Calculated properties

Ca<sub>2</sub>MgAsP (Cmc2<sub>1</sub>, No. 36) / r²SCAN / energy above the ground-state hull 11 meV/atom / cohesive energy per atom 3.68 eV/atom / crystallographic density D<sub>x</sub> 2.88 g/cm³
K2GdP2S7 (C2) / r2SCAN+rVV10 / energy above the ground-state hull 2 meV/atom / cohesive energy per atom 4.09 eV/atom / crystallographic density D<sub>x</sub> 2.79 g/cm³
Zn<sub>2</sub>OsCl<sub>8</sub> (P-1, No. 2) / r2SCAN+rVV10 / energy above the ground-state hull 20 meV/atom / cohesive energy per atom 3.11 eV/atom / crystallographic density D<sub>x</sub> 3.98 g/cm³ / formation energy with SOC -1.065 eV/atom
LiBi<sub>3</sub>O<sub>4</sub>Br<sub>2</sub> (Amm2, No. 38) / r²SCAN / energy above the ground-state hull 0.0 meV/atom / cohesive energy per atom 3.69 eV/atom / crystallographic density D<sub>x</sub> 7.42 g/cm³ / formation energy with SOC -1.309 eV/atom
Na<sub>2</sub>DyPuO<sub>6</sub> (R3, No. 146) / r²SCAN (remark: 4f levels left out) / energy above the ground-state hull 35 meV/atom / crystallographic density D<sub>x</sub> 6.62 g/cm³ / total magnetization excluding 4f moments 0.00 μB per formula unit
Cs6NiSi2S8 (P-1) / r2SCAN+rVV10 / energy above the ground-state hull 4 meV/atom / cohesive energy per atom 3.87 eV/atom / crystallographic density D<sub>x</sub> 3.49 g/cm³
NaLiSbCl<sub>6</sub> (P-31c, No. 163) / r2SCAN+rVV10 / energy above the ground-state hull 48 meV/atom / cohesive energy per atom 2.96 eV/atom / crystallographic density D<sub>x</sub> 2.78 g/cm³ / formation energy with SOC -1.463 eV/atom
TlBi<sub>2</sub>CrO<sub>6</sub> (R3, No. 146) / r2SCAN+U / energy above the ground-state hull 97 meV/atom / crystallographic density D<sub>x</sub> 9.29 g/cm³ / formation energy with SOC -1.336 eV/atom
ordered Rb<sub>0.5</sub>Na<sub>0.5</sub>At (R-3m, No. 166) / r2SCAN+rVV10 / energy above the ground-state hull 15 meV/atom / crystallographic density D<sub>x</sub> 5.07 g/cm³ / formation energy with SOC -1.259 eV/atom
AuScAs<sub>2</sub>O<sub>7</sub> (C2, No. 5) / r²SCAN / energy above the ground-state hull 104 meV/atom / cohesive energy per atom 4.65 eV/atom / crystallographic density D<sub>x</sub> 5.72 g/cm³ / formation energy with SOC -1.639 eV/atom
SnNbF<sub>6</sub> (C2/m, No. 12) / r²SCAN / energy above the ground-state hull 100 meV/atom / cohesive energy per atom 4.74 eV/atom / crystallographic density D<sub>x</sub> 3.62 g/cm³ / formation energy with SOC -2.864 eV/atom
Rb<sub>3</sub>AgPu<sub>2</sub>Se<sub>6</sub> (C2/m, No. 12) / r2SCAN+rVV10 / energy above the ground-state hull 59 meV/atom / cohesive energy per atom 3.83 eV/atom / crystallographic density D<sub>x</sub> 6.10 g/cm³ / formation energy with SOC -1.397 eV/atom
C<sub>7</sub>H<sub>8</sub>BNO<sub>2</sub> (P2<sub>1</sub>2<sub>1</sub>2<sub>1</sub>, No. 19) / r2SCAN+rVV10 / energy above the ground-state hull 246 meV/atom / cohesive energy per atom 5.05 eV/atom / crystallographic density D<sub>x</sub> 1.47 g/cm³
Cu<sub>10</sub>Zn<sub>2</sub>Sb<sub>4</sub>S<sub>13</sub> (I-42m, No. 121) / r²SCAN / energy above the ground-state hull 57 meV/atom / cohesive energy per atom 3.47 eV/atom / crystallographic density D<sub>x</sub> 4.97 g/cm³ / formation energy with SOC -0.350 eV/atom
PbCdNiF6 (P-31c) / r2SCAN+U / energy above the ground-state hull 45 meV/atom / crystallographic density D<sub>x</sub> 5.89 g/cm³ / formation energy with SOC -2.379 eV/atom
Ca<sub>2</sub>Sn<sub>2</sub>S<sub>5</sub> (Cmc2<sub>1</sub>, No. 36) / r2SCAN+rVV10 / energy above the ground-state hull 108 meV/atom / cohesive energy per atom 4.26 eV/atom / crystallographic density D<sub>x</sub> 3.51 g/cm³ / formation energy with SOC -1.284 eV/atom
HoYAg<sub>2</sub>Te<sub>4</sub> (Cmm2, No. 35) / r2SCAN+rVV10 (remark: 4f levels left out) / energy above the ground-state hull 1 meV/atom / crystallographic density D<sub>x</sub> 7.00 g/cm³ / formation energy with SOC -1.063 eV/atom
Sr<sub>2</sub>CaSb<sub>2</sub> (P-3m1, No. 164) / r2SCAN+rVV10 / energy above the ground-state hull 70 meV/atom / cohesive energy per atom 3.52 eV/atom / crystallographic density D<sub>x</sub> 4.19 g/cm³ / formation energy with SOC -1.181 eV/atom
Pb<sub>2</sub>(CO<sub>3</sub>)(S<sub>2</sub>O<sub>3</sub>) (Pnma, No. 62) / r²SCAN / energy above the ground-state hull 33 meV/atom / cohesive energy per atom 4.62 eV/atom / crystallographic density D<sub>x</sub> 5.89 g/cm³ / formation energy with SOC -1.262 eV/atom; vs lab value: density 5.947 g/cm³ (fassinaite, calculated from lattice parameters, X-ray)
GeBr<sub>2</sub>F<sub>10</sub> (P2<sub>1</sub>/c, No. 14) / r2SCAN+rVV10 / energy above the ground-state hull 0.0 meV/atom / cohesive energy per atom 2.84 eV/atom / crystallographic density D<sub>x</sub> 3.80 g/cm³; vs lab value: GeBr2F10 (monoclinic): density 3.46 g/cm³ (single crystal, X-ray density, single-crystal X-ray diffraction)
Co(IO3)2 (P21) / r²SCAN / energy above the ground-state hull 17 meV/atom / cohesive energy per atom 3.22 eV/atom / crystallographic density D<sub>x</sub> 5.12 g/cm³ / formation energy with SOC -0.508 eV/atom; vs lab value: Co(IO3)2 (P6322): density 5.008 g/cm³; Co(IO3)2 (phase not stated): formation enthalpy -520.2 kJ/mol (298.15 K)
PdGeF6 (R-3) / r²SCAN / energy above the ground-state hull 0.0 meV/atom / cohesive energy per atom 3.85 eV/atom / crystallographic density D<sub>x</sub> 4.87 g/cm³
CeLi2RbI6 (R3, no. 146) / r2SCAN+U / energy above the ground-state hull 50 meV/atom / crystallographic density D<sub>x</sub> 4.13 g/cm³
4H-aluminum nitride (P6<sub>3</sub>mc, No. 186) / r²SCAN / energy above the ground-state hull 13 meV/atom / cohesive energy per atom 5.81 eV/atom / crystallographic density D<sub>x</sub> 3.27 g/cm³; vs lab value: AlN (wurtzite, P63mc): cohesive energy 5.8 eV per atom, density 3.26 g/cm³ (300 K)